r2SCAN run on Ba3Zn5 in P63/mmc finished: unscreened Drude plasma frequency ħω_p = 3.08 eV, lowest bare plasma energy over all polarisations = 1.72 eV, lowest plasmon energy ħω_pl = 9.27 eV, plasmonic quality factor −ε1/ε2 at 633 nm = 0.70, solar absorptance αs (opaque) = 41 %, visible light transmission (VLT) through a 10 nm film = 44 %
r2SCAN run on Ga6HfPt in R-3m finished: unscreened Drude plasma frequency ħω_p = 4.72 eV, lowest bare plasma energy over all polarisations = 4.16 eV, lowest plasmon energy ħω_pl = 14.80 eV, solar absorptance αs (opaque) = 41 %, visible light transmission (VLT) through a 10 nm film = 14 %, spectral width of the hyperbolic regime = 0.00 eV
r2SCAN run on Hf5InS8 in C2/m finished: unscreened Drude plasma frequency ħω_p = 2.30 eV, lowest bare plasma energy over all polarisations = 1.34 eV, lowest plasmon energy ħω_pl = 20.07 eV, solar absorptance αs (opaque) = 61 %, visible light transmission (VLT) through a 10 nm film = 65 %, spectral width of the hyperbolic regime = 0.00 eV
r2SCAN run on IrNiTi2 in Fmmm finished: unscreened Drude plasma frequency ħω_p = 3.69 eV, lowest bare plasma energy over all polarisations = 3.60 eV, lowest plasmon energy ħω_pl = 14.46 eV, solar absorptance αs (opaque) = 45 %, visible light transmission (VLT) through a 10 nm film = 25 %, spectral width of the hyperbolic regime = 0.00 eV
r2SCAN run on AuSi2Sr in P21/m finished: unscreened Drude plasma frequency ħω_p = 3.52 eV, lowest bare plasma energy over all polarisations = 1.60 eV, lowest plasmon energy ħω_pl = 13.63 eV, solar absorptance αs (opaque) = 49 %, visible light transmission (VLT) through a 10 nm film = 27 %, spectral width of the hyperbolic regime = 0.36 eV
r2SCAN run on Cu7Pd in Fm-3m finished: unscreened Drude plasma frequency ħω_p = 6.75 eV, plasmonic quality factor −ε1/ε2 at 633 nm = 0.95, solar absorptance αs (opaque) = 25 %, visible light transmission (VLT) through a 10 nm film = 31 %, absorptive part ε2 of the interband dielectric function averaged from 800 to 2500 nm = 46
r2SCAN run on OsReTi2 in Fm-3m finished: unscreened Drude plasma frequency ħω_p = 6.53 eV, lowest plasmon energy ħω_pl = 12.66 eV, solar absorptance αs (opaque) = 43 %, visible light transmission (VLT) through a 10 nm film = 17 %, absorptive part ε2 of the interband dielectric function averaged from 800 to 2500 nm = 16
r2SCAN run on Ca2Ag5Zn4 in Fmmm finished: unscreened Drude plasma frequency ħω_p = 5.22 eV, lowest bare plasma energy over all polarisations = 4.66 eV, lowest plasmon energy ħω_pl = 9.01 eV, plasmonic quality factor −ε1/ε2 at 633 nm = 1.6, solar absorptance αs (opaque) = 23 %, visible light transmission (VLT) through a 10 nm film = 40 %
r²SCAN+rVV10 run on Ba2Bi2PSc2 in I4/mmm finished: unscreened Drude plasma frequency ħω_p = 2.02 eV, lowest bare plasma energy over all polarisations = 1.25 eV, lowest plasmon energy ħω_pl = 10.42 eV, solar absorptance αs (opaque) = 62 %, visible light transmission (VLT) through a 10 nm film = 35 %, spectral width of the hyperbolic regime = 0.00 eV
r²SCAN+rVV10 run on PtTeS in P3m1 finished: unscreened Drude plasma frequency ħω_p = 2.49 eV, lowest bare plasma energy over all polarisations = 2.39 eV, lowest plasmon energy ħω_pl = 20.56 eV, solar absorptance αs (opaque) = 43 %, visible light transmission (VLT) through a 10 nm film = 16 %, spectral width of the hyperbolic regime = 0.00 eV
r2SCAN run on La2Ir12P7 in P-6 finished: unscreened Drude plasma frequency ħω_p = 1.84 eV, lowest bare plasma energy over all polarisations = 1.68 eV, solar absorptance αs (opaque) = 50 %, visible light transmission (VLT) through a 10 nm film = 22 %, spectral width of the hyperbolic regime = 0.00 eV, absorptive part ε2 of the interband dielectric function averaged from 800 to 2500 nm = 24
r2SCAN run on ZrPd2Pt5 in Fmmm finished: unscreened Drude plasma frequency ħω_p = 4.08 eV, lowest bare plasma energy over all polarisations = 3.79 eV, plasmonic quality factor −ε1/ε2 at 633 nm = 0.31, solar absorptance αs (opaque) = 31 %, visible light transmission (VLT) through a 10 nm film = 13 %, spectral width of the hyperbolic regime = 0.00 eV
r2SCAN run on CuSb2Tm in P4/nmm finished: unscreened Drude plasma frequency ħω_p = 5.12 eV, lowest bare plasma energy over all polarisations = 2.48 eV, lowest plasmon energy ħω_pl = 15.55 eV, solar absorptance αs (opaque) = 45 %, visible light transmission (VLT) through a 10 nm film = 26 %, spectral width of the hyperbolic regime = 0.00 eV
r2SCAN run on La2SrZn9 in R-3m finished: unscreened Drude plasma frequency ħω_p = 4.35 eV, lowest plasmon energy ħω_pl = 11.70 eV, plasmonic quality factor −ε1/ε2 at 633 nm = 0.40, solar absorptance αs (opaque) = 31 %, visible light transmission (VLT) through a 10 nm film = 21 %, spectral width of the hyperbolic regime = 0.00 eV
r2SCAN run on In7Pt3 in Im-3m finished: unscreened Drude plasma frequency ħω_p = 4.68 eV, lowest plasmon energy ħω_pl = 12.49 eV, plasmonic quality factor −ε1/ε2 at 633 nm = 0.05, solar absorptance αs (opaque) = 39 %, visible light transmission (VLT) through a 10 nm film = 18 %, absorptive part ε2 of the interband dielectric function averaged from 800 to 2500 nm = 31
r2SCAN run on Au4Ca2CuGe3 in P-4m2 finished: unscreened Drude plasma frequency ħω_p = 4.85 eV, lowest bare plasma energy over all polarisations = 4.16 eV, lowest plasmon energy ħω_pl = 12.82 eV, plasmonic quality factor −ε1/ε2 at 633 nm = 0.30, solar absorptance αs (opaque) = 39 %, visible light transmission (VLT) through a 10 nm film = 29 %
r2SCAN run on Cr5Rh in Cmmm finished: unscreened Drude plasma frequency ħω_p = 3.49 eV, lowest bare plasma energy over all polarisations = 3.08 eV, lowest plasmon energy ħω_pl = 9.72 eV, solar absorptance αs (opaque) = 44 %, visible light transmission (VLT) through a 10 nm film = 21 %, spectral width of the hyperbolic regime = 0.00 eV
r2SCAN run on CuNTi2Zr in P4/mmm finished: unscreened Drude plasma frequency ħω_p = 2.99 eV, lowest bare plasma energy over all polarisations = 2.90 eV, lowest plasmon energy ħω_pl = 14.25 eV, solar absorptance αs (opaque) = 47 %, visible light transmission (VLT) through a 10 nm film = 25 %, spectral width of the hyperbolic regime = 0.00 eV
r2SCAN run on Fe3Nb2V in P63/mmc finished: unscreened Drude plasma frequency ħω_p = 2.14 eV, lowest bare plasma energy over all polarisations = 1.66 eV, lowest plasmon energy ħω_pl = 9.71 eV, plasmonic quality factor −ε1/ε2 at 633 nm = 0.08, solar absorptance αs (opaque) = 36 %, visible light transmission (VLT) through a 10 nm film = 15 %
r2SCAN run on AlPt2Sr2 in C2/c finished: unscreened Drude plasma frequency ħω_p = 2.20 eV, lowest bare plasma energy over all polarisations = 1.68 eV, lowest plasmon energy ħω_pl = 10.40 eV, plasmonic quality factor −ε1/ε2 at 633 nm = 0.22, solar absorptance αs (opaque) = 42 %, visible light transmission (VLT) through a 10 nm film = 31 %
r2SCAN run on B2CrW in Amm2 finished: unscreened Drude plasma frequency ħω_p = 3.62 eV, lowest bare plasma energy over all polarisations = 3.33 eV, solar absorptance αs (opaque) = 41 %, visible light transmission (VLT) through a 10 nm film = 20 %, spectral width of the hyperbolic regime = 0.00 eV, absorptive part ε2 of the interband dielectric function averaged from 800 to 2500 nm = 50
r²SCAN+rVV10 run on Ba2MgPt3Sb4 in P-4m2 finished: unscreened Drude plasma frequency ħω_p = 3.69 eV, lowest bare plasma energy over all polarisations = 2.40 eV, lowest plasmon energy ħω_pl = 12.59 eV, solar absorptance αs (opaque) = 50 %, visible light transmission (VLT) through a 10 nm film = 39 %, spectral width of the hyperbolic regime = 0.00 eV
r2SCAN run on AgLa3Rh in Cmcm finished: unscreened Drude plasma frequency ħω_p = 2.69 eV, lowest bare plasma energy over all polarisations = 2.18 eV, lowest plasmon energy ħω_pl = 9.93 eV, plasmonic quality factor −ε1/ε2 at 633 nm = 0.29, solar absorptance αs (opaque) = 41 %, visible light transmission (VLT) through a 10 nm film = 32 %
r2SCAN run on LaCuZn4 in P-6m2 finished: unscreened Drude plasma frequency ħω_p = 4.76 eV, lowest bare plasma energy over all polarisations = 4.49 eV, lowest plasmon energy ħω_pl = 12.14 eV, plasmonic quality factor −ε1/ε2 at 633 nm = 0.07, solar absorptance αs (opaque) = 37 %, visible light transmission (VLT) through a 10 nm film = 18 %